At the r2SCAN level, Co2Ti3Si4 [No. 12] shows a Ti 3d partial density of states at the Fermi level per eV per Ti atom of 0.68, a Co 3d partial density of states at the Fermi level per eV per Co atom of 0.49 and a Si 3p partial density of states at the Fermi level per eV per Si atom of 0.081.
At the r2SCAN level, InZn3Pt4La2 [No. 115] shows a La 5d partial density of states at the Fermi level per eV per La atom of 0.74, a La 4f partial density of states at the Fermi level per eV per La atom of 0.11, a Pt 5d partial density of states at the Fermi level per eV per Pt atom of 0.19, a Zn 3d partial density of states at the Fermi level per eV per Zn atom of 0.011, an In 5s partial density of states at the Fermi level per eV per In atom of 0.099 and an In 5p partial density of states at the Fermi level per eV per In atom of 0.64.
According to r2SCAN, Rh6NiFe5 [No. 65] has a Fe 3d partial density of states at the Fermi level per eV per Fe atom of 0.53, a Ni 3d partial density of states at the Fermi level per eV per Ni atom of 1.74 and a Rh 4d partial density of states at the Fermi level per eV per Rh atom of 0.22.
At the r2SCAN level, Rh2CaGe [No. 194] shows a Ca 3d partial density of states at the Fermi level per eV per Ca atom of 0.21, a Rh 4d partial density of states at the Fermi level per eV per Rh atom of 0.57, a Ge 4s partial density of states at the Fermi level per eV per Ge atom of 0.044 and a Ge 4p partial density of states at the Fermi level per eV per Ge atom of 0.44.
At the r2SCAN level, AgRuLa2N [No. 123] shows a La 5d partial density of states at the Fermi level per eV per La atom of 0.47, a La 4f partial density of states at the Fermi level per eV per La atom of 0.064, a Ru 4d partial density of states at the Fermi level per eV per Ru atom of 0.36, an Ag 4d partial density of states at the Fermi level per eV per Ag atom of 0.037 and a N 2p partial density of states at the Fermi level per eV per N atom of 0.063.
According to r2SCAN, Co10Mn4CrGe5 [No. 166] has a Cr 3d partial density of states at the Fermi level per eV per Cr atom of 0.77, a Mn 3d partial density of states at the Fermi level per eV per Mn atom of 0.32, a Co 3d partial density of states at the Fermi level per eV per Co atom of 0.27, a Ge 4s partial density of states at the Fermi level per eV per Ge atom of 0.024 and a Ge 4p partial density of states at the Fermi level per eV per Ge atom of 0.14.
At the r2SCAN level, CaPt2InSi [P4/nmm] shows a Ca 3d partial density of states at the Fermi level per eV per Ca atom of 0.41, a Pt 5d partial density of states at the Fermi level per eV per Pt atom of 0.32, an In 5s partial density of states at the Fermi level per eV per In atom of 0.061, an In 5p partial density of states at the Fermi level per eV per In atom of 0.62 and a Si 3p partial density of states at the Fermi level per eV per Si atom of 0.44.
At the r2SCAN level, PdMgAs [No. 129] shows a Pd 4d partial density of states at the Fermi level per eV per Pd atom of 0.48, an As 4s partial density of states at the Fermi level per eV per As atom of 0.032 and an As 4p partial density of states at the Fermi level per eV per As atom of 0.73.
According to r2SCAN, InCo4Ti3 [No. 166] has a Ti 3d partial density of states at the Fermi level per eV per Ti atom of 0.41, a Co 3d partial density of states at the Fermi level per eV per Co atom of 0.13, an In 5s partial density of states at the Fermi level per eV per In atom of 0.015 and an In 5p partial density of states at the Fermi level per eV per In atom of 0.20.
At the r2SCAN level, Cu4Ni7Co [No. 164] shows a Co 3d partial density of states at the Fermi level per eV per Co atom of 0.99, a Ni 3d partial density of states at the Fermi level per eV per Ni atom of 1.25 and a Cu 3d partial density of states at the Fermi level per eV per Cu atom of 0.16.
According to r2SCAN, Al4AgLaGe2 [No. 166] has a La 5d partial density of states at the Fermi level per eV per La atom of 0.54, a La 4f partial density of states at the Fermi level per eV per La atom of 0.064, an Ag 4d partial density of states at the Fermi level per eV per Ag atom of 0.020, an Al 3p partial density of states at the Fermi level per eV per Al atom of 0.11, a Ge 4s partial density of states at the Fermi level per eV per Ge atom of 0.011 and a Ge 4p partial density of states at the Fermi level per eV per Ge atom of 0.13.
According to r2SCAN, PtRh9V2 [No. 123] has a V 3d partial density of states at the Fermi level per eV per V atom of 0.76, a Rh 4d partial density of states at the Fermi level per eV per Rh atom of 0.76 and a Pt 5d partial density of states at the Fermi level per eV per Pt atom of 0.95.
According to r2SCAN, AuPdY [No. 107] has an Y 4d partial density of states at the Fermi level per eV per Y atom of 0.77, a Pd 4d partial density of states at the Fermi level per eV per Pd atom of 0.11 and an Au 5d partial density of states at the Fermi level per eV per Au atom of 0.032.
At the r2SCAN level, Pt2HfScLa2 [No. 72] shows a La 5d partial density of states at the Fermi level per eV per La atom of 1.13, a La 4f partial density of states at the Fermi level per eV per La atom of 0.10, a Sc 3d partial density of states at the Fermi level per eV per Sc atom of 0.85, a Hf 5d partial density of states at the Fermi level per eV per Hf atom of 0.89 and a Pt 5d partial density of states at the Fermi level per eV per Pt atom of 0.14.
According to r2SCAN, Bi4Ir6O19 [I23] has a Bi 6s partial density of states at the Fermi level per eV per Bi atom of 0.018, a Bi 6p partial density of states at the Fermi level per eV per Bi atom of 0.090, an Ir 5d partial density of states at the Fermi level per eV per Ir atom of 0.58 and an O 2p partial density of states at the Fermi level per eV per O atom of 0.11.
At the r2SCAN level, Al4Ir2RuLa [No. 166] shows a La 5d partial density of states at the Fermi level per eV per La atom of 0.93, a La 4f partial density of states at the Fermi level per eV per La atom of 0.078, a Ru 4d partial density of states at the Fermi level per eV per Ru atom of 0.40, an Ir 5d partial density of states at the Fermi level per eV per Ir atom of 0.39 and an Al 3p partial density of states at the Fermi level per eV per Al atom of 0.20.